Computed values

Within r²SCAN, Li2RuO3 (C2/m) is found to have a field gradient Vzz (Ru) of -10.5 ×10²¹ V/m², a field gradient's asymmetry (Ru) of 0.63, a quadrupole coupling size (Ru) of 116 MHz and a highest NQR line (Ru) of 32.8 MHz.

Within r²SCAN, orthorhombic HfTaAs (#62) is found to have a field gradient Vzz (Hf) of 5.67 ×10²¹ V/m², a field gradient's asymmetry (Hf) of 0.59, a quadrupole coupling size (Hf) of 462 MHz, a highest NQR line (Hf) of 95.5 MHz, a field gradient Vzz (Ta) of -15.0 ×10²¹ V/m² and a field gradient's asymmetry (Ta) of 0.53.

Within r²SCAN, hexagonal Sc4AlC2Sb (#187) is found to have a field gradient Vzz (Sb) of -35.8 ×10²¹ V/m², a field gradient's asymmetry (Sb) of 0.00, a quadrupole coupling size (Sb) of 470 MHz and a highest NQR line (Sb) of 141 MHz.

Within r²SCAN, orthorhombic NiRuIr (#40) is found to have a field gradient Vzz (Ni) of 1.67 ×10²¹ V/m², a field gradient's asymmetry (Ni) of 0.00, a quadrupole coupling size (Ni) of 6.53 MHz, a highest NQR line (Ni) of 3.27 MHz, a field gradient Vzz (Ru) of -1.96 ×10²¹ V/m² and a field gradient's asymmetry (Ru) of 0.53.

Within r²SCAN, hexagonal Ca3Rh(CN)3 (#176) is found to have a field gradient Vzz (Ca) of 2.34 ×10²¹ V/m², a field gradient's asymmetry (Ca) of 0.52, a quadrupole coupling size (Ca) of 2.30 MHz, a highest NQR line (Ca) of 0.480 MHz, a field gradient Vzz (Rh) of 6.18 ×10²¹ V/m² and a field gradient's asymmetry (Rh) of 0.00.

orthorhombic Mg4GaGe3 (#25) was studied in r²SCAN, where its field gradient Vzz (Ga) equals -2.33 ×10²¹ V/m², its field gradient's asymmetry (Ga) equals 0.23, its quadrupole coupling size (Ga) equals 9.65 MHz and its highest NQR line (Ga) equals 4.87 MHz.

Within r2SCAN+U, rhombohedral LiMn2Cr3O8 (#160) is found to have a field gradient Vzz (Li) of -0.045 ×10²¹ V/m², a field gradient's asymmetry (Li) of 0.00, a quadrupole coupling size (Li) of 0.043 MHz, a highest NQR line (Li) of 0.022 MHz, a field gradient Vzz (Cr) of -3.16 ×10²¹ V/m² and a field gradient's asymmetry (Cr) of 0.57.

hexagonal Mn2BiTe (#187) was studied in r²SCAN, where its field gradient Vzz (Mn) equals -0.91 ×10²¹ V/m², its field gradient's asymmetry (Mn) equals 0.00, its quadrupole coupling size (Mn) equals 7.29 MHz, its highest NQR line (Mn) equals 2.19 MHz, its field gradient Vzz (Bi) equals -51.6 ×10²¹ V/m² and its field gradient's asymmetry (Bi) equals 0.00.

Within r²SCAN, MoCuAl2 (Cmmm) is found to have a field gradient Vzz (Mo) of -11.0 ×10²¹ V/m², a field gradient's asymmetry (Mo) of 0.17, a quadrupole coupling size (Mo) of 5.83 MHz, a highest NQR line (Mo) of 1.74 MHz, a field gradient Vzz (Cu) of -4.83 ×10²¹ V/m² and a field gradient's asymmetry (Cu) of 0.00.

Within r²SCAN, CsOsF6 (R-3m) is found to have a field gradient Vzz (Cs) of 3.92 ×10²¹ V/m², a field gradient's asymmetry (Cs) of 0.00, a quadrupole coupling size (Cs) of 0.325 MHz, a highest NQR line (Cs) of 0.070 MHz, a field gradient Vzz (F) of 13.7 ×10²¹ V/m² and a field gradient's asymmetry (F) of 0.06.

Within r²SCAN, monoclinic Zr2MnSi2 (#12) is found to have a field gradient Vzz (Mn) of -2.30 ×10²¹ V/m², a field gradient's asymmetry (Mn) of 0.38, a quadrupole coupling size (Mn) of 18.4 MHz and a highest NQR line (Mn) of 5.37 MHz.

Within r²SCAN, tetragonal ZnRu2O6 (#136) is found to have a field gradient Vzz (Zn) of -1.28 ×10²¹ V/m², a field gradient's asymmetry (Zn) of 0.59, a quadrupole coupling size (Zn) of 3.78 MHz, a highest NQR line (Zn) of 1.07 MHz, a field gradient Vzz (Ru) of -2.81 ×10²¹ V/m² and a field gradient's asymmetry (Ru) of 0.97.

rhombohedral BiSc6O12 (#148) was studied in r²SCAN, where its field gradient Vzz (Bi) equals 17.1 ×10²¹ V/m², its field gradient's asymmetry (Bi) equals 0.00, its quadrupole coupling size (Bi) equals 174 MHz, its highest NQR line (Bi) equals 29.0 MHz, its field gradient Vzz (Sc) equals 3.38 ×10²¹ V/m² and its field gradient's asymmetry (Sc) equals 0.87.

tetragonal TbScGe (#139) was studied in r²SCAN, where its field gradient Vzz (Sc) equals -1.09 ×10²¹ V/m², its field gradient's asymmetry (Sc) equals 0.01, its quadrupole coupling size (Sc) equals 5.80 MHz, its highest NQR line (Sc) equals 1.24 MHz, its field gradient Vzz (Ge) equals -0.97 ×10²¹ V/m² and its field gradient's asymmetry (Ge) equals 0.00.

Within r²SCAN, tetragonal Mg2Pt4Cu2B (#139) is found to have a field gradient Vzz (B) of 1.06 ×10²¹ V/m², a field gradient's asymmetry (B) of 0.00, a quadrupole coupling size (B) of 1.04 MHz and a highest NQR line (B) of 0.520 MHz.

orthorhombic LaTiNbO6 (#33) was studied in r²SCAN, where its field gradient Vzz (La) equals 16.0 ×10²¹ V/m², its field gradient's asymmetry (La) equals 0.07, its quadrupole coupling size (La) equals 79.6 MHz, its highest NQR line (La) equals 17.1 MHz, its field gradient Vzz (Ti) equals 1.93 ×10²¹ V/m² and its field gradient's asymmetry (Ti) equals 0.72.

ScHfTi2As2 (I4mm) was studied in r²SCAN, where its field gradient Vzz (Sc) equals -2.41 ×10²¹ V/m², its field gradient's asymmetry (Sc) equals 0.01, its quadrupole coupling size (Sc) equals 12.8 MHz, its highest NQR line (Sc) equals 2.75 MHz, its field gradient Vzz (Hf) equals -16.3 ×10²¹ V/m² and its field gradient's asymmetry (Hf) equals 0.01.

Within r2SCAN+rVV10, FrKSb3 (Fmmm) is found to have a field gradient Vzz (Fr) of 14.0 ×10²¹ V/m², a field gradient's asymmetry (Fr) of 0.52, a field gradient Vzz (K) of -0.47 ×10²¹ V/m², a field gradient's asymmetry (K) of 0.93, a quadrupole coupling size (K) of 0.686 MHz and a highest NQR line (K) of 0.390 MHz.

Within r2SCAN+rVV10, TlGa3I4 (Cmmm) is found to have a field gradient Vzz (Tl) of 1.21 ×10²¹ V/m² and a field gradient's asymmetry (Tl) of 0.90.

Within r²SCAN, hexagonal Mg3CoAl3Ge2 (#189) is found to have a field gradient Vzz (Mg) of -1.08 ×10²¹ V/m², a field gradient's asymmetry (Mg) of 0.44, a quadrupole coupling size (Mg) of 5.19 MHz, a highest NQR line (Mg) of 1.50 MHz, a field gradient Vzz (Co) of 4.86 ×10²¹ V/m² and a field gradient's asymmetry (Co) of 0.00.

Within r²SCAN, Sc3Ru3GeAs2 (P-62m) is found to have a field gradient Vzz (As) of -7.87 ×10²¹ V/m², a field gradient's asymmetry (As) of 0.00, a quadrupole coupling size (As) of 59.2 MHz and a highest NQR line (As) of 29.6 MHz.

SrNi4GeP2 (P4/mmm) was studied in r²SCAN, where its field gradient Vzz (P) equals -1.46 ×10²¹ V/m² and its field gradient's asymmetry (P) equals 0.00.

cubic Sc3Ni8Ga4 (#225) was studied in r²SCAN, where its field gradient Vzz (Sc) equals 0.05 ×10²¹ V/m², its field gradient's asymmetry (Sc) equals 0.00, its quadrupole coupling size (Sc) equals 0.262 MHz and its highest NQR line (Sc) equals 0.056 MHz.

tetragonal Ca4YZn5 (#123) was studied in r²SCAN, where its field gradient Vzz (Y) equals 2.66 ×10²¹ V/m² and its field gradient's asymmetry (Y) equals 0.00.

Within r²SCAN, tetragonal CaCu2GeSe4 (#121) is found to have a field gradient Vzz (Se) of 29.5 ×10²¹ V/m² and a field gradient's asymmetry (Se) of 0.55.

Within r²SCAN, Sc6Ge2Te3Se (C2/m) is found to have a field gradient Vzz (Ge) of 0.63 ×10²¹ V/m², a field gradient's asymmetry (Ge) of 0.46, a quadrupole coupling size (Ge) of 2.97 MHz, a highest NQR line (Ge) of 0.486 MHz, a field gradient Vzz (Se) of -1.49 ×10²¹ V/m² and a field gradient's asymmetry (Se) of 0.40.

Within r²SCAN, monoclinic Ba3PdIn2 (#15) is found to have a field gradient Vzz (Pd) of -13.5 ×10²¹ V/m², a field gradient's asymmetry (Pd) of 0.25, a quadrupole coupling size (Pd) of 216 MHz, a highest NQR line (Pd) of 63.9 MHz, a field gradient Vzz (In) of -9.47 ×10²¹ V/m² and a field gradient's asymmetry (In) of 0.26.

BiMnGaO5 (Pbam) was studied in r2SCAN+U, where its field gradient Vzz (Bi) equals -6.77 ×10²¹ V/m², its field gradient's asymmetry (Bi) equals 0.14, its quadrupole coupling size (Bi) equals 69.1 MHz, its highest NQR line (Bi) equals 11.5 MHz, its field gradient Vzz (Mn) equals -3.08 ×10²¹ V/m² and its field gradient's asymmetry (Mn) equals 0.57.

Within r²SCAN, monoclinic Na2YNpO6 (#14) is found to have a field gradient Vzz (Na) of -0.72 ×10²¹ V/m², a field gradient's asymmetry (Na) of 0.09, a quadrupole coupling size (Na) of 1.80 MHz, a highest NQR line (Na) of 0.900 MHz, a field gradient Vzz (Y) of 2.32 ×10²¹ V/m² and a field gradient's asymmetry (Y) of 0.79.

Within r²SCAN, orthorhombic YSc2Cu2 (#63) is found to have a field gradient Vzz (Y) of 3.70 ×10²¹ V/m² and a field gradient's asymmetry (Y) of 0.46.

SrLa2TeO7 (P21/c) was studied in r²SCAN, where its field gradient Vzz (Sr) equals 6.80 ×10²¹ V/m², its field gradient's asymmetry (Sr) equals 0.93, its quadrupole coupling size (Sr) equals 50.1 MHz, its highest NQR line (Sr) equals 7.74 MHz, its field gradient Vzz (Te) equals -3.72 ×10²¹ V/m² and its field gradient's asymmetry (Te) equals 0.40.

triclinic C12H16BN6NaS3 (#2) was studied in r2SCAN+rVV10, where its field gradient Vzz (Na) equals -0.78 ×10²¹ V/m², its field gradient's asymmetry (Na) equals 0.57, its quadrupole coupling size (Na) equals 1.95 MHz, its highest NQR line (Na) equals 1.03 MHz, its field gradient Vzz (B) equals -1.63 ×10²¹ V/m² and its field gradient's asymmetry (B) equals 0.04.